DFT results

[r2SCAN] Co4MoTa [F-43m, no. 216]: Fermi-level DOS projected onto Ta 5d orbitals (per eV per Ta atom) = 0.79, Fermi-level DOS projected onto Mo 4d orbitals (per eV per Mo atom) = 0.80, Fermi-level DOS projected onto Co 3d orbitals (per eV per Co atom) = 0.58
[r2SCAN] ordered Sn0.25Ge0.75 [P-4m2, no. 115], +1% (001) biaxial strain: out-of-plane strain normal to (001) = -0.819 %
[r2SCAN] In6Ni3La [Pmmn, no. 59]: abs. cross section per particle volume (small sphere in water, 400–700 nm) = 13 μm²/μm³, abs. cross section per particle volume (small sphere in water, 700–1350 nm) = 5.4 μm²/μm³
[r2SCAN shifted to the HSE06 gap] GaSc3O6 [R-3, no. 148]: long-wavelength index of refraction = 1.96, optical permittivity ε_opt = 3.82, index of refraction at 589 nm = 1.99, long-wavelength birefringence = 0.006, birefringence value (Δn) at λ = 589 nm = 0.005, Abbe's number = 44
[r2SCAN] AlAgIrLa2 [P2_1/m, no. 11]: 4d-projected electron count per Ag site in the occupied bands = 9.7, Ag 4d-band center vs. E_F (occupied states) = -5.32 eV, 3p-projected electron count per Al site in the occupied bands = 2.2, Al 3p-band center vs. E_F (occupied states) = -2.67 eV
[r2SCAN+U] MnP2O7 [P2_1/c, no. 14]: 3d-projected electron count per Mn site in the occupied bands = 4.7, normalized first moment of the occupied Mn 3d projected density of states about the VBM = -4.04 eV, 3p-projected electron count per P site in the occupied bands = 1.1, normalized first moment of the occupied P 3p projected density of states about the VBM = -5.27 eV, 2p-projected electron count per O site in the occupied bands = 5.0, normalized first moment of the occupied O 2p projected density of states about the VBM = -2.88 eV
[r2SCAN with HSE06 band edges] stannite InZn2CuS4 [I-42m, no. 121], Zn-on-In antisite defect (ZnIn), Δμ at the growth limit of lowest defect ΔH_f (remark: further charges may be stable): E_f(q = 0, E_F = E_VBM) = 0.79 eV, E_f(q = -1, E_F = E_VBM) = 1.17 eV
[r2SCAN] RhPdSr2N2 [Pmmm, no. 47]: C11 = 324 GPa, C12 = 55.7 GPa, C13 = 42.8 GPa, C22 = 244 GPa, C23 = 52.1 GPa, C33 = 118 GPa
[r2SCAN] ZnCr4V5 [P4/mmm, no. 123]: E_form = 0.02 eV per atom
[PBEsol+D3(BJ)] BiMg2AsO6 [Cmcm, no. 63]: calculated band gap = 3.38 eV
[HSE06 + SOC] CaHfP2O8 [C2/m, no. 12], electrons in the conduction band: thermoelectric power (TEP) at 600 K with doping of 1e+18 per cubic centimetre = -646 uV/K, thermoelectric power (TEP) at 600 K with doping of 1e+19 per cubic centimetre = -448 uV/K, thermoelectric power (TEP) at 600 K with doping of 1e+20 per cubic centimetre = -257 uV/K, thermoelectric power (TEP) at 600 K with doping of 1e+21 per cubic centimetre = -106 uV/K
[a hydrogen-like model (on r2SCAN+rVV10's band mass)] CdInPS [R3m], Zn on In's site (remark: a hydrogen-like estimate): acceptor ionization energy = 0.06 eV, depth of the defect's deepest level from the nearer band edge = 0.06 eV
[r2SCAN] Ru3La2 [Cmce, no. 64]: shear modulus of elasticity = 26.8 GPa, E-modulus = 73.9 GPa, Poisson coefficient = 0.38, density = 8.78 g/cm³, bulk modulus (K) = 101 GPa, Ranganathan–Ostoja-Starzewski anisotropy index = 0.40
[r2SCAN with HSE06 band edges] Ga2Si2O7 [P2_1/c, no. 14], Si-on-Ga antisite defect (SiGa), Δμ at the growth limit of lowest defect ΔH_f (remark: further charges may be stable): E_f(q = +1, E_F = E_VBM) = -2.46 eV, E_f(q = 0, E_F = E_VBM) = 2.18 eV
[r2SCAN] Y6TeSe3S2 [C2/m, no. 12]: Fermi-level DOS projected onto Y 4d orbitals (per eV per Y atom) = 0.74, Fermi-level DOS projected onto Te 5s orbitals (per eV per Te atom) = 0.005, Fermi-level DOS projected onto Te 5p orbitals (per eV per Te atom) = 0.065, Fermi-level DOS projected onto Se 4p orbitals (per eV per Se atom) = 0.077, Fermi-level DOS projected onto S 3p orbitals (per eV per S atom) = 0.065
[r2SCAN] SrPdSbO6 [P312]: Fermi-level DOS projected onto Sr 4d orbitals (per eV per Sr atom) = 0.047, Fermi-level DOS projected onto Pd 4d orbitals (per eV per Pd atom) = 1.23, Fermi-level DOS projected onto Sb 5s orbitals (per eV per Sb atom) = 0.007, Fermi-level DOS projected onto Sb 5p orbitals (per eV per Sb atom) = 0.031, Fermi-level DOS projected onto O 2p orbitals (per eV per O atom) = 0.64